Calculated properties

## As2CdK2Rb2 (space group R-3m, no. 166)
r²SCAN+rVV10 results
volume of the unit cell (hexagonal axes, 21 atoms): 839.0 Å³

## Ru2CuSn (space group P3)
DFT (r2SCAN) results
unit cell volume (80 atoms): 1190 Å³
volume per atom: 14.87 Å³

## FeNi2 (space group C2/m)
DFT (r2SCAN) results
cell volume V: 131.9 Å³
number of formula units Z: 4
volume per atom: 10.99 Å³

## titanium (Ti) (space group P6/mmm, no. 191)
MACE-MPA-0 (machine-learned potential) results
cell volume (3 atoms): 51.01 Å³
volume per atom: 17.00 Å³